We ran GGA-PBEsol on BN [F-43m] and found that its magnetic moment per formula unit is 0.00 μB.
We ran r²SCAN+rVV10 on RuAs4 [C2/m] and found that its magnetic moment per formula unit is 0.00 μB.
We ran r²SCAN+U on LiFePO5 [C2/m] and found that its magnetic moment per formula unit is 0.00 μB.
When IrSr2H5 [I4mm] is calculated with r2SCAN meta-GGA, the magnetic moment per formula unit is 0.00 μB.
We ran GGA-PBEsol on Mn2LaGe2 [I4/mmm] (remark: other calculations of this phase find no net moment) and found that its magnetic moment per formula unit is 3.83 μB.
When Ga3CoMg2 [P6_3/mmc] is calculated with r2SCAN meta-GGA, the magnetic moment per formula unit is 0.40 μB.
When Gd2NaO2 [I4/mmm] is calculated with r²SCAN+rVV10, the magnetic moment per formula unit is 0.00 μB.
When Al2RuCo3 [P4mm] is calculated with BEEF-vdW (remark: another spin order may be lower), the magnetic moment per formula unit is 4.89 μB.
When Ba2EuWO6 [R-3] is calculated with r2SCAN meta-GGA, the magnetic moment per formula unit is 7.0 μB.
We ran GGA-PBEsol on PdMn7 [Im-3m] (remark: another spin order may be lower) and found that its magnetic moment per formula unit is 10.05 μB.
When Pd3Ni [P4/nmm] is calculated with MS2, the magnetic moment per formula unit is 1.85 μB.
We ran r²SCANh on Nb3ScO6 [P6_3/mcm] and found that its magnetic moment per formula unit is 0.00 μB.
When BaLa11 [P-3m1] is calculated with GGA-PBEsol, the magnetic moment per formula unit is 0.00 μB.
We ran r²SCAN+rVV10 on Sn4RuMg [I4/mcm] and found that its magnetic moment per formula unit is 0.00 μB.
We ran r2SCAN meta-GGA on TbPd2In [Fm-3m] (remark: 4f moments left out) and found that its magnetic moment per formula unit is 0.00 μB.
When HgF2 [P4_2/mnm] is calculated with r2SCAN meta-GGA, the magnetic moment per formula unit is 0.00 μB.
We ran r²SCAN+D4 on GeCl4 [P2_1/c] and found that its magnetic moment per formula unit is 0.00 μB.
We ran r2SCAN meta-GGA on InCdCsTe3 [Cmcm] and found that its magnetic moment per formula unit is 0.00 μB.
When gamma-GeSe is calculated with r²SCAN+D4, the magnetic moment per formula unit is 0.00 μB.
We ran r2SCAN meta-GGA on Mn2SrP2O8 [P-3] and found that its magnetic moment per formula unit is 0.00 μB.
When PuInNa2I6 [R3] is calculated with r²SCAN+rVV10, the magnetic moment per formula unit is 5.0 μB.
When KBrO3 [R3m] is calculated with GGA-PBE, the magnetic moment per formula unit is 0.00 μB.
We ran HSEsol on Cd8Cu16Si7PoTe32 [P-42m] and found that its magnetic moment per formula unit is 0.00 μB.
We ran r²SCAN+rVV10 on Mn3Ga [Pm-3n] (remark: not the ground state; doubtful) and found that its magnetic moment per formula unit is 7.93 μB.